ScIrAl2 in Cmcm by r2SCAN -> E_hull 75 meV atom⁻¹, cohesion energy 5.49 eV/atom, density of states at the Fermi energy 0.56 per eV per atom, bare electronic specific heat coefficient γ 5.24 mJ/(mol K²), density 7.02 g/cm³, formation energy per atom including spin-orbit coupling -0.902 eV/atom
OsV8 in I4/mmm by r2SCAN -> E_hull 13 meV atom⁻¹, cohesion energy 5.25 eV/atom, density of states at the Fermi energy 1.23 per eV per atom, bare electronic specific heat coefficient γ 26.19 mJ/(mol K²), density 8.32 g/cm³, formation energy per atom including spin-orbit coupling -0.193 eV/atom
Ni2Ge in P21/m by r2SCAN -> E_hull 24 meV atom⁻¹, cohesion energy 4.63 eV/atom, density of states at the Fermi energy 0.35 per eV per atom, bare electronic specific heat coefficient γ 2.49 mJ/(mol K²), density 8.78 g/cm³
NiZrHfAs in P21/m by r2SCAN -> E_hull 3 meV atom⁻¹, cohesion energy 5.81 eV/atom, density of states at the Fermi energy 0.48 per eV per atom, bare electronic specific heat coefficient γ 4.48 mJ/(mol K²), density 9.65 g/cm³, formation energy per atom including spin-orbit coupling -0.915 eV/atom
GaBa5Br5 in C2/m by r2SCAN+rVV10 -> E_hull 45 meV atom⁻¹, cohesion energy 3.76 eV/atom, density of states at the Fermi energy 0.22 per eV per atom, bare electronic specific heat coefficient γ 5.7 mJ/(mol K²), density 4.25 g/cm³
FeLa3Ca in Pm-3m by r2SCAN -> E_hull 162 meV atom⁻¹, cohesion energy 3.55 eV/atom, density of states at the Fermi energy 0.95 per eV per atom, bare electronic specific heat coefficient γ 11.20 mJ/(mol K²), density 4.90 g/cm³
Pu3ULi2S6 in C2/m by r2SCAN -> E_hull 43 meV atom⁻¹, cohesion energy 4.93 eV/atom, density of states at the Fermi energy 0.32 per eV per atom, bare electronic specific heat coefficient γ 8.9 mJ/(mol K²), density 7.36 g/cm³, formation energy per atom including spin-orbit coupling -1.897 eV/atom
Nb4InO5F in P4/mmm by r2SCAN -> E_hull 74 meV atom⁻¹, cohesion energy 6.21 eV/atom, density of states at the Fermi energy 0.18 per eV per atom, bare electronic specific heat coefficient γ 4.6 mJ/(mol K²), density 6.59 g/cm³
MoNb14Ta in P4/mmm by r2SCAN -> E_hull 12 meV atom⁻¹, cohesion energy 6.49 eV/atom, density of states at the Fermi energy 1.31 per eV per atom, bare electronic specific heat coefficient γ 49.6 mJ/(mol K²), density 9.17 g/cm³, formation energy per atom including spin-orbit coupling -0.014 eV/atom
Ir5RhTi2 in Pbam by r2SCAN -> E_hull 0.0 meV atom⁻¹, cohesion energy 7.07 eV/atom, density of states at the Fermi energy 0.72 per eV per atom, bare electronic specific heat coefficient γ 13.52 mJ/(mol K²), density 16.92 g/cm³, formation energy per atom including spin-orbit coupling -0.764 eV/atom
Pt3PdLa2Ge4 in P-4m2 by r2SCAN -> E_hull 0.0 meV atom⁻¹, cohesion energy 5.47 eV/atom, density of states at the Fermi energy 0.51 per eV per atom, bare electronic specific heat coefficient γ 12.0 mJ/(mol K²), density 10.76 g/cm³, formation energy per atom including spin-orbit coupling -1.009 eV/atom
AgPd2Sr2 in C2/c by r2SCAN -> E_hull 9 meV atom⁻¹, cohesion energy 3.47 eV/atom, density of states at the Fermi energy 0.29 per eV per atom, bare electronic specific heat coefficient γ 3.40 mJ/(mol K²), density 6.75 g/cm³
GaAg2BaS4 in I222 by r2SCAN -> E_hull 7 meV atom⁻¹, cohesion energy 3.78 eV/atom, density of states at the Fermi energy 0.43 per eV per atom, bare electronic specific heat coefficient γ 8.08 mJ/(mol K²), density 4.97 g/cm³
GaZnAg5 in P4/mmm by r2SCAN -> E_hull 111 meV atom⁻¹, cohesion energy 2.58 eV/atom, density of states at the Fermi energy 0.35 per eV per atom, bare electronic specific heat coefficient γ 5.67 mJ/(mol K²), density 9.10 g/cm³
CuEuP in P63/mmc by r2SCAN -> E_hull 0.0 meV atom⁻¹, cohesion energy 4.18 eV/atom, density of states at the Fermi energy 0.42 per eV per atom, bare electronic specific heat coefficient γ 3.00 mJ/(mol K²), density 7.03 g/cm³
CuTi5 in P-62m by r2SCAN -> E_hull 132 meV atom⁻¹, cohesion energy 4.48 eV/atom, density of states at the Fermi energy 1.12 per eV per atom, bare electronic specific heat coefficient γ 15.84 mJ/(mol K²), density 5.16 g/cm³
NbTi2Hf in P21/m by r2SCAN -> E_hull 88 meV atom⁻¹, cohesion energy 5.47 eV/atom, density of states at the Fermi energy 1.07 per eV per atom, bare electronic specific heat coefficient γ 10.12 mJ/(mol K²), density 8.13 g/cm³, formation energy per atom including spin-orbit coupling 0.072 eV/atom
HfNb6Sn6 in P6/mmm by r2SCAN -> E_hull 0.0 meV atom⁻¹, cohesion energy 5.20 eV/atom, density of states at the Fermi energy 0.40 per eV per atom, bare electronic specific heat coefficient γ 12.3 mJ/(mol K²), density 8.83 g/cm³, formation energy per atom including spin-orbit coupling -0.242 eV/atom
YScNb2Ge2 in P4mm by r2SCAN -> E_hull 13 meV atom⁻¹, cohesion energy 5.52 eV/atom, density of states at the Fermi energy 0.36 per eV per atom, bare electronic specific heat coefficient γ 5.10 mJ/(mol K²), density 6.37 g/cm³
InFe4Sc in F-43m by r2SCAN -> E_hull 87 meV atom⁻¹, cohesion energy 4.28 eV/atom, density of states at the Fermi energy 0.84 per eV per atom, bare electronic specific heat coefficient γ 11.88 mJ/(mol K²), density 7.16 g/cm³
Ta4ZnGaC2 in P-6m2 by r2SCAN -> E_hull 44 meV atom⁻¹, cohesion energy 6.93 eV/atom, density of states at the Fermi energy 0.32 per eV per atom, bare electronic specific heat coefficient γ 6.00 mJ/(mol K²), density 12.89 g/cm³, formation energy per atom including spin-orbit coupling -0.515 eV/atom
Rh4Fe3Mn in P4/mmm by r2SCAN -> E_hull 0.0 meV atom⁻¹, cohesion energy 5.18 eV/atom, density of states at the Fermi energy 0.33 per eV per atom, bare electronic specific heat coefficient γ 6.24 mJ/(mol K²), density 9.66 g/cm³
Au6GaGe in P-1 by r2SCAN -> E_hull 73 meV atom⁻¹, cohesion energy 3.39 eV/atom, density of states at the Fermi energy 0.25 per eV per atom, bare electronic specific heat coefficient γ 4.72 mJ/(mol K²), density 15.42 g/cm³, formation energy per atom including spin-orbit coupling 0.014 eV/atom
Zn3PtIr2Zr3 in P-62m by r2SCAN -> E_hull 48 meV atom⁻¹, cohesion energy 5.40 eV/atom, density of states at the Fermi energy 0.68 per eV per atom, bare electronic specific heat coefficient γ 14.49 mJ/(mol K²), density 11.32 g/cm³, formation energy per atom including spin-orbit coupling -0.792 eV/atom
GaZrAu2 in Fm-3m by r2SCAN -> E_hull 95 meV atom⁻¹, cohesion energy 4.31 eV/atom, density of states at the Fermi energy 0.30 per eV per atom, bare electronic specific heat coefficient γ 2.80 mJ/(mol K²), density 12.71 g/cm³, formation energy per atom including spin-orbit coupling -0.484 eV/atom
In4Mg3 in Cmmm by r2SCAN -> E_hull 0.0 meV atom⁻¹, cohesion energy 2.23 eV/atom, density of states at the Fermi energy 0.36 per eV per atom, bare electronic specific heat coefficient γ 5.88 mJ/(mol K²), density 5.43 g/cm³
Tl4Mg2Na5 in P2/m by r2SCAN -> E_hull 15 meV atom⁻¹, cohesion energy 1.68 eV/atom, density of states at the Fermi energy 0.37 per eV per atom, bare electronic specific heat coefficient γ 9.7 mJ/(mol K²), density 5.35 g/cm³, formation energy per atom including spin-orbit coupling -0.152 eV/atom
SnCu in Cmcm by r2SCAN -> E_hull 97 meV atom⁻¹, cohesion energy 3.48 eV/atom, density of states at the Fermi energy 0.31 per eV per atom, bare electronic specific heat coefficient γ 1.46 mJ/(mol K²), density 8.31 g/cm³, formation energy per atom including spin-orbit coupling 0.100 eV/atom
V2RhGa in Pmmn by r2SCAN -> E_hull 48 meV atom⁻¹, cohesion energy 4.83 eV/atom, density of states at the Fermi energy 0.46 per eV per atom, bare electronic specific heat coefficient γ 4.28 mJ/(mol K²), density 8.30 g/cm³
Pt4Ni7Nb in P-1 by r2SCAN -> E_hull 84 meV atom⁻¹, cohesion energy 5.34 eV/atom, density of states at the Fermi energy 0.86 per eV per atom, bare electronic specific heat coefficient γ 24.2 mJ/(mol K²), density 13.85 g/cm³, formation energy per atom including spin-orbit coupling -0.188 eV/atom
Sn2Au5Ge2 in C2/m by r2SCAN -> E_hull 86 meV atom⁻¹, cohesion energy 3.46 eV/atom, density of states at the Fermi energy 0.32 per eV per atom, bare electronic specific heat coefficient γ 6.75 mJ/(mol K²), density 11.54 g/cm³, formation energy per atom including spin-orbit coupling 0.023 eV/atom
BiMg2Se in R-3m by r2SCAN -> E_hull 88 meV atom⁻¹, cohesion energy 2.84 eV/atom, density of states at the Fermi energy 0.24 per eV per atom, bare electronic specific heat coefficient γ 2.24 mJ/(mol K²), density 5.86 g/cm³, formation energy per atom including spin-orbit coupling -0.776 eV/atom